Simulation summary

rVV10 gives monoclinic silver gold chloride AgAuCl<sub>4</sub> (C2/c) a min. optical phonon freq. at Γ (imag. as negative) of 28.31 cm^-1. r2SCAN+rVV10 with HSE06 band edges predicts that Im-3m Na(110)/Pnma YAlO<sub>3</sub>(100) (remark: this method failed a lab check: a barrier's change between two metals on one substrate) has a Schottky barrier height for electrons of 2.23 eV and a Schottky barrier height for holes of 5.13 eV. r²SCAN predicts that orthorhombic La-Ag-Zn compound LaAg<sub>2</sub>Zn<sub>10</sub> (Fmmm) has an average QTAIM charge of La of 1.42 e, an average QTAIM charge of Ag of -0.42 e and an average QTAIM charge of Zn of -0.06 e. r²SCAN gives orthorhombic Mg-Ag-Al compound Mg<sub>8</sub>AgAl<sub>2</sub> (Immm) an interband part of Im ε(ω) at a photon energy of 0.5 eV of 90, an interband part of Im ε(ω) at a photon energy of 0.75 eV of 44, an interband part of Im ε(ω) at a photon energy of 1 eV of 35, an interband part of Im ε(ω) at a photon energy of 1.25 eV of 67, an interband part of Im ε(ω) at a photon energy of 1.5 eV of 53 and an interband part of Im ε(ω) at a photon energy of 2 eV of 27. r²SCAN gives V2Mo3Cr (Cmmm) an atomic volume of 14.1 Å3/atom. HSE predicts that tetragonal ytterbium iron germanide YbFe<sub>2</sub>Ge<sub>2</sub> (I4/mmm) (spins ferromagnetic) has a net spin moment of 1.23 Bohr magnetons per atom. r²SCAN predicts that the (01-12) surface of Sr3LaRhO6 (R-3c) (ending in half a plane of SrLa over O) (remark: The ionisation energy lies outside the usual range, so it may be wrong) has a surface formation energy of 1.43 J/m². LDA predicts that cubic Mg-Y-Au compound MgYAu<sub>2</sub> (Fm-3m) has an average DOS within approximately ±0.2 eV of the Fermi level of 0.522 states/eV per atom and an average electron speed at the Fermi level of 7.329 10⁵ m/s. GGA-PBEsol gives SrIr2Ge2 (I4/mmm) a room-temperature resistivity of 18.0 micro-ohm cm. r²SCAN gives monoclinic MgGeN<sub>2</sub> (Cm) (at 600 K) a percentage ratio of third-order to harmonic forces under classical thermal sampling of 20, a four-phonon scattering as a percentage of all scattering of heat-carrying phonons of 4 and a percentage of κ<sub>lat</sub> carried by phonon coherences of 1. r²SCAN predicts that monoclinic Zr<sub>6</sub>GeAs<sub>3</sub>P<sub>2</sub> (C2/m) has an atomic volume of 19.8 Å3/atom. r²SCAN gives alpha-Tb<sub>2</sub>S<sub>3</sub> a NN Tb–S separation of 2.75 Å. MACE-MPA-0 (machine-learned potential) gives Cd3N2 (C2/m) an E<sub>form</sub> of 0.57 eV atom⁻¹. When Cd3N2 (Ia-3) is measured, the formation enthalpy is 39.8 kcal/mol (298 K). r²SCAN gives Cu2S (P43212) a wavenumber of the lowest optical phonon at the Γ point of 51 cm^-1 and a maximum phonon frequency ω<sub>max</sub> at the Gamma point (no NAC) of 324 cm^-1. r2SCAN+rVV10 predicts that rhombohedral bismuth indium sulfide BiInS<sub>2</sub> (R-3m) (remark: has imaginary modes) has a largest imaginary phonon frequency of -49 cm^-1 and a phonon cutoff frequency of 342 cm^-1. r2SCAN+rVV10 gives Ca(NH2SO3)2·4H2O (C2/c) a C11 of 73.5 GPa, a C12 of 34.0 GPa, a C13 of 22.8 GPa, a C22 of 63.9 GPa, a C23 of 18.2 GPa and a C33 of 37.4 GPa. r2SCAN+rVV10 with HSE06 band edges predicts that a sodium self-interstitial in trigonal sodium magnesium telluride Na<sub>14</sub>Mg<sub>2</sub>Te<sub>9</sub> (P-3) (in the growth that favours it most) has an E<sub>f</sub>(q = +1, E<sub>F</sub> = E<sub>VBM</sub>) of -1.89 eV and an E<sub>f</sub>(q = 0, E<sub>F</sub> = E<sub>VBM</sub>) of 1.06 eV. PET-OMat-S+D3(BJ) (machine-learned potential) predicts that Na2GeMoN4 (I-4) has a stiffness matrix element C44 of 56.21 GPa, a Poisson's ratio (Voigt–Reuss–Hill average) of 0.285, a polycrystalline longitudinal sound velocity of 5.905 km s⁻¹, a polycrystalline transverse sound velocity of 3.238 km s⁻¹ and a Debye temperature from elastic wave velocities of 445.6 K. r2SCAN+rVV10 predicts that Ba2YGaTe5 (Cmc21) has a Pugh's ductility index (B/G) of 1.91, a longitudinal elastic wave velocity (v<sub>l</sub>) of 3.15 km s⁻¹, a shear sound velocity of 1.75 km s⁻¹, a mean sound velocity v<sub>m</sub> of 1.95 km s⁻¹, a Θ<sub>D</sub> of 177 K and a glass limit of κ<sub>lat</sub> of 0.34 W/(m K). r2SCAN+rVV10 with HSE06 band edges predicts that a Pn-3m Cu<sub>2</sub>O(111)/P6<sub>3</sub>/mmc MoTe<sub>2</sub>(0001) junction has a hole barrier from Cu<sub>2</sub>O into MoTe<sub>2</sub> of 0.0587 eV and an electron barrier from MoTe<sub>2</sub> into Cu<sub>2</sub>O of 0.802 eV. r2SCAN+rVV10 and r2SCAN gives triclinic InPSe3S (P1, no. 1) (remark: signs depend on the cell's orientation) a d11 coefficient of 0.9 pC/N, a d12 coefficient of 2.0 pC/N, a d13 coefficient of -0.8 pC/N, a d14 coefficient of 1.1 pC/N, a d15 coefficient of -1.0 pC/N and a d16 coefficient of 1.0 pC/N. RPA+ on r2SCAN's orbitals gives diffusion of interstitial hydrogen in bulk 2H-MoS<sub>2</sub> (singly positive) (remark: this method missed its lab check) a diffusion barrier in the (0 0 1) plane of 0.29 eV. HISS predicts that C54 NbSi<sub>2</sub> has an average DOS within approximately ±0.2 eV of the Fermi level of 0.177 states/eV per atom. r²SCAN gives Gd3WO6Cl3 (P63/m) (at 300 K) a median phonon mean free path for heat conduction of 19 nm, a median phonon group velocity (heat-carrying modes) of 2.5 km s⁻¹ and a thermal-conductivity-weighted median phonon lifetime of 7.1 ps. r²SCAN predicts that Ca3(AsO4)2 (C2/m) has an average QTAIM charge of Ca of 1.64 e, an average QTAIM charge of As of 2.81 e and an average QTAIM charge of O of -1.32 e. r2SCAN+rVV10 with HSE06 band edges gives an I-42d CdSnP<sub>2</sub>(100)/Fm-3m RbI(100) junction a hole barrier from CdSnP<sub>2</sub> into RbI of 1.45 eV and an electron barrier from RbI into CdSnP<sub>2</sub> of -1.96 eV. r²SCAN predicts that orthorhombic Ba-Mg-Ag compound BaMgAg<sub>2</sub> (Pmmn) has an absorption cross section per unit volume of a small sphere in water from 400 to 700 nm of 42 μm²/μm³ and an absorption cross section per unit volume of a small sphere in water from 700 to 1350 nm of 4.6 μm²/μm³. PET-OMat-S (machine-learned potential) predicts that LiCd2GaSe4 (I-4) has an E<sub>form</sub> of -0.77 eV atom⁻¹. AM05 gives tetragonal ordered Ba<sub>0.25</sub>Sr<sub>0.5</sub>Ca<sub>0.25</sub>O (P4/mmm) an ε<sub>∞</sub> (isotropic average) of 3.963, a mean long-wavelength refractive index of 1.991 and a Δn (n<sub>e</sub> − n<sub>o</sub>) of 0.000. r²SCAN predicts that cubic Co-Al compound Co<sub>3</sub>Al (Fm-3m) has a density of 7.50 g/cc, a cohesion energy of 4.65 eV atom⁻¹ and a DOS at E<sub>F</sub> of 0.71 per eV per atom. r2SCAN+rVV10 predicts that C2/m CuAl(001) on Fm-3m LaH2(111) has an ideal work of separation (W<sub>sep</sub>) of 1.90 J/m², a minimum distance across the interface d<sub>min</sub> of 1.65 Å and a work function of CuAl minus that of LaH<sub>2</sub> of 1.90 eV. r2SCAN+rVV10 with HSE06 band edges gives P42/mnm IrO2(100) on Ia-3 Gd2O3(110) (remark: this method failed a lab check: a barrier's change between two metals on one substrate; 4f levels left out) a Schottky barrier height for electrons of 3.24 eV and a Schottky barrier height for holes of 2.15 eV.